Calculated properties

Ni2Si3 in P6_3/mmc | r2SCAN | ΔE_hull 15 meV atom⁻¹ | cohesive energy per atom 5.05 eV/atom | total DOS at the Fermi energy 0.27 per eV per atom | bare electronic specific heat coefficient γ 3.15 mJ/(mol K²) | mass density 5.22 g/cm3